DFT results

1. Ta2Nb2C3 (Cm): GGA-PBEsol cell volume 170.4 Å³, number of atoms in the cell 14
2. Ge2Sb2Se5 (Cm): GGA-PBE unit cell volume 497.3 Å³, number of atoms in the cell 18, volume per atom 27.63 Å³
3. Al5InP4As2 (Cm): PBE+D3 unit cell volume (24 atoms) 534.3 Å³
4. ScAuSnS4 (Imma): GGA-PBEsol unit-cell volume (Z = 4) 599.7 Å³
5. Ba5Ta2Nb2O15 (P-3m1): r²SCAN volume of the conventional unit cell (Z = 1) 345.4 Å³, volume per atom 14.39 Å³
6. TaRh4 (I4/mmm): r²SCAN cell volume V (Z = 2) 145.0 Å³, volume per atom 14.50 Å³
7. TiV8 (I4/mmm): GGA-PBE cell volume 249.7 Å³, number of formula units Z 2, volume per atom 13.87 Å³
8. zinc-blende silicon carbide: r2SCAN+D3(BJ) unit cell volume 81.87 Å³, number of atoms in the cell 8, volume per atom 10.23 Å³
9. cobalt (Co) (Fm-3m): DFT-LDA unit cell volume (4 atoms) 40.75 Å³
10. LaI4 (P-1): rev-vdW-DF2 unit cell volume (10 atoms) 422.4 Å³
11. damiaoite (PtIn2): r2SCAN+rVV10 unit cell volume (Z = 4) 259.1 Å³
12. LuPb2 (Immm): r²SCAN conventional cell volume (6 atoms) 168.5 Å³
13. Cu3Sn (P-6m2): RPBE cell volume (Z = 1) 66.08 Å³
14. Sc2AlRu (P4/mmm): GGA-PBE cell volume (Z = 1) 71.39 Å³
15. Ba16Pt3Au5 (Cm): r²SCAN unit cell volume 2301 Å³, number of atoms in the cell 48, volume per atom 47.94 Å³
16. ScInSe3 (R3m): rev-vdW-DF2 cell volume V (hexagonal axes) 398.2 Å³, number of formula units Z 3